We ran DFT (r2SCAN) on SrZnSn5 [Cmc21] and found that its cell volume V is 852.0 Å³ and its number of atoms in the cell is 28. When rock-salt TiN [Fm-3m] is calculated with DFT (PBEsol), the cell volume V (Z = 4) is 74.30 Å³. When orthorhombic barium strontium tin oxide (Ba$_{3}$SrSn$_{2}$O$_{8}$) [Amm2] is calculated with rigid-ion Morse (force field), the cell volume V is 449.4 Å³ and the number of atoms in the cell is 28. When FeRu2Co2Pt4 [Cm] is calculated with DFT (r2SCAN), the cell volume V is 250.6 Å³ and the number of formula units Z is 2. We ran DFT (r2SCAN) on tetragonal zirconium copper germanide (ZrCuGe$_{2}$) [P4/nmm] and found that its cell volume V is 132.0 Å³ and its number of formula units Z is 2. When MgV2Se4 [I-4m2] is calculated with r2SCAN+rVV10, the cell volume V is 611.8 Å³ and the number of atoms in the cell is 28. When orthorhombic zirconium titanium tungsten silicide (ZrTiWSi$_{2}$) [Cmmm] is calculated with AM05, the cell volume V is 310.6 Å³, the number of atoms in the cell is 20 and the volume per atom is 15.53 Å³. When K2NaCrH6 [Fm-3m] is calculated with DFT (PBEsol), the cell volume V (Z = 4) is 522.7 Å³ and the volume per atom is 13.07 Å³. When triclinic C$_{25}$H$_{30}$Ag$_{2}$B$_{2}$F$_{8}$N$_{10}$O$_{2}$ [P1] is calculated with r2SCAN+rVV10, the cell volume V is 736.3 Å³ and the number of formula units Z is 1. We ran PBEsol+D3(BJ) on NaZnSeH [R-3m] and found that its cell volume V (hexagonal axes) is 408.7 Å³ and its number of atoms in the cell is 24. When trigonal titanium niobium vanadium nitride (TiNb$_{4}$VN$_{6}$) [P3m1] is calculated with MACE-MPA-0 (machine-learned potential), the cell volume V (12 atoms) is 124.3 Å³. When tetragonal rubidium neptunium oxide (Rb$_{4}$NpO$_{5}$) [I4] is calculated with r2SCAN+U, the cell volume V is 413.8 Å³ and the number of formula units Z is 2. We ran DFT (PBEsol) on ZrPo [P63/mmc] and found that its cell volume V is 101.7 Å³ and its number of atoms in the cell is 4. We ran DFT (r2SCAN) on hexagonal Y$_{3}$Ir$_{2}$CuAl$_{3}$ intermetallic [P-62m] and found that its cell volume V (Z = 1) is 169.7 Å³. When RhPd4Zn5 [P4/mmm] is calculated with DFT (r2SCAN), the cell volume V (Z = 1) is 138.4 Å³. We ran hybrid DFT (HSE06) on cubic lead carbide (Pb$_{2}$C) [Fm-3m] and found that its cell volume V (Z = 4) is 278.8 Å³. We ran DFT (LDA) on orthorhombic Mo$_{2}$CSi [Pmm2] and found that its cell volume V (Z = 1) is 49.54 Å³ and its volume per atom is 12.39 Å³. We ran PET-OMat-S (machine-learned potential) on hexagonal tantalum indium carbide (Ta$_{2}$InC) [P6$_{3}$/mmc] and found that its cell volume V is 126.5 Å³, its number of atoms in the cell is 8 and its volume per atom is 15.81 Å³. When trigonal calcium zinc phosphide (CaZn$_{2}$P$_{2}$) [P-3m1] is calculated with vdW-DF3-opt2, the cell volume V (Z = 1) is 94.25 Å³. When monoclinic potassium sodium bromide (K$_{2}$Na$_{3}$Br$_{5}$) [C2/m] is calculated with DFT (PBEsol), the cell volume V is 606.3 Å³ and the number of formula units Z is 2. We ran N12 on tetragonal UPTe [P4/nmm] and found that its cell volume V (Z = 2) is 133.0 Å³. We ran DFT (PBEsol) on cubic Ti$_{2}$NbZn intermetallic [Fm-3m] and found that its cell volume V (Z = 4) is 252.7 Å³. We ran WC on rhombohedral calcium tantalum oxide (Ca$_{3}$Ta$_{2}$O$_{8}$) [R-3m] and found that its cell volume V (hexagonal axes) is 555.0 Å³, its number of formula units Z is 3 and its volume per atom is 14.23 Å³. When monoclinic CaEuSn$_{4}$ intermetallic [P2/m] is calculated with DFT (r2SCAN), the cell volume V (6 atoms) is 185.6 Å³ and the volume per atom is 30.94 Å³.